Calculations on BaAu3Zn2 in Cmcm with r2SCAN yield a mean atoms-in-molecules (AIM) basin volume for Ba of 27.0 Å^3, a mean atoms-in-molecules (AIM) basin volume for Au of 25.2 Å^3 and a mean atoms-in-molecules (AIM) basin volume for Zn of 13.8 Å^3.
With PBEsol, we obtain for BaMoH6 in R-3m, #166 a V/N of 10.5 A^3/atom.
Calculations on ZnMnWO6 in P42nm (at 600 K) with r2SCAN+U yield an intragrain lattice thermal conductivity along a for a grain size of 100 nm of 3.2 W m⁻¹ K⁻¹, a lattice thermal conductivity κ_L of an individual 100 nm crystallite along the b axis of 3.2 W m⁻¹ K⁻¹ and an intragrain lattice thermal conductivity along c for a grain size of 100 nm of 2.5 W m⁻¹ K⁻¹.
Calculations on RbMnHP3O10 in C2/c with r2SCAN+U yield a principal component of the electric field gradient at the rubidium site of 6.05 ×10²¹ V/m², an EFG asymmetry (Rb) of 0.18, a Rb quadrupolar coupling magnitude of 19.5 MHz, a highest nuclear quadrupole resonance frequency of rubidium of 9.82 MHz, a principal component of the electric field gradient at the manganese site of -6.37 ×10²¹ V/m² and an EFG asymmetry (Mn) of 0.49.
Calculations on MnCo2 in I4/mmm, #139 with r2SCAN yield a L* of 78, an a* value of 3, a color parameter b* of 2 and a C* of 3.
Calculations on VGaAl2 in I4/mmm, #139 with r2SCAN+rVV10 yield a K_0 of 131 GPa.
Calculations on a native O interstitial in monoclinic HfO2 in P2_1/c, #14 with r2SCAN yield an E(+2/+1) - E_VBM of -0.01 eV, an E(+1/0) - E_VBM of 0.31 eV and an E(0/-2) - E_VBM of 1.65 eV.
With r2SCAN, we obtain for Co2Zn in P-3m1, #164 a magnetic moment per atom of 0.00 μB/atom.
With r2SCAN, we obtain for Na2BaAl4Si4O16 in Iba2, #45 a root-mean-square displacement of aluminum atoms along a at 298 K of 0.076 Å, a b-axis RMS displacement of Al at 298 K of 0.071 Å, an rms thermal displacement of Al atoms parallel to c at 298 K of 0.074 Å, a root-mean-square displacement of silicon atoms along a at 298 K of 0.075 Å, a b-axis RMS displacement of Si at 298 K of 0.069 Å and an rms thermal displacement of Si atoms parallel to c at 298 K of 0.071 Å.
With r2SCAN, we obtain for Ba3Cu2RuO9 in P-3m1, #164 (300 K) a frequency ω at which the normalized cumulative κ_L of 100 nm grains reaches 50% of 75 cm⁻¹ and a frequency ω at which the normalized cumulative κ_L of 100 nm grains reaches 90% of 326 cm⁻¹.
Calculations on CoAl2O4(100) with a Cu(100) overlayer with r2SCAN+rVV10 yield a closest atomic contact across the interface of 1.96 Å and an interfacial dipole shift of -0.93 eV.
Calculations on Zn5NiO6 in C2/m, #12 with PBEsol yield a lowest zone-centre optic mode frequency (negative when imaginary) of 133.8 cm⁻¹.
Calculations on a Na-for-Ti substitution in rutile (TiO2) with DD-RSH-CAM (remark: further charges may be stable) yield an E(+1/-3) - E_VBM of 1.11 eV and an E_CBM - E(+1/-3) of 2.97 eV.
Calculations on migration of the Ag interstitial in BaAgScTe2Se in Cmcm, #63 (ion charge: 1, path: the easiest) with r2SCAN+rVV10 on a learned potential's paths yield an E_m of 0.50 eV.
With PBEsol+DMFT, we obtain for the (010) facet of La2Co2Ge2N in C2/m, #12 (film 3.9 angstroms in thickness) a theoretical bandgap of 0.00 eV.
Calculations on Cu2Au3 in C2/m, #12 with r2SCAN yield a bare intraband plasma frequency ħω_p of 8.08 eV, a smallest principal Drude plasma energy ħω_p of 7.64 eV, a plasmonic quality factor −ε_1/ε_2 at 633 nm of 1.1, a solar-weighted absorptance of an optically thick sample of 23 %, a daylight transmittance of a 10 nm film of 41 % and a hyperbolic window width of 0.00 eV.
With r2SCAN, we obtain for Sr2Mg17 in P6_3/mmc, #194 a mean Bader charge on strontium atoms of 1.28 e.
With r2SCAN, we obtain for Y2Sc3Ge4 in Pnma an Y 4d partial density of states at the Fermi level per eV per Y atom of 0.44, a Sc 3d partial density of states at the Fermi level per eV per Sc atom of 0.65, a Ge 4s partial density of states at the Fermi level per eV per Ge atom of 0.017 and a Ge 4p partial density of states at the Fermi level per eV per Ge atom of 0.28.
Calculations on Ca3Mg7Ag4 in C2/m, #12 with r2SCAN yield a Ca 3d partial density of states at the Fermi level per eV per Ca atom of 0.63 and an Ag 4d partial density of states at the Fermi level per eV per Ag atom of 0.026.
Calculations on YGa4Al in Pmma with r2SCAN yield a mean atoms-in-molecules (AIM) basin volume for Y of 15.4 Å^3, a mean atoms-in-molecules (AIM) basin volume for Ga of 20.2 Å^3 and a mean atoms-in-molecules (AIM) basin volume for Al of 15.0 Å^3.
Calculations on Li on Zn's site next to a vacancy of O in InGaZnO4 in P2/m (an ordered alloy) with PBE0 yield an E(+1/-1) - E_VBM of 3.25 eV.
With PET-MAD-S 1.6+D3(BJ) (machine-learned potential), we obtain for K2GaH5 in P4/mmm, #123 a lowest zone-centre optic mode frequency (negative when imaginary) of 96.10 cm⁻¹.
Calculations on Ba2Pt4Bi3Sb in P-4m2, #115 with r2SCAN+rVV10 yield an ε′(633 nm) of -3.3 and an imaginary permittivity ε″ at 633 nm of 14.
Calculations on zircon LuVO4 (temperature: 300, grain: 20, mass of: Lu, mass: 45.0) with Boltzmann equation in the hybrid HSE06, with Lu's mass set to 45 yield an average lattice thermal conductivity at 300 K for a grain size of 20 nm (BTE, HSE06, atomic mass of one element changed) of 4.97 W m⁻¹ K⁻¹.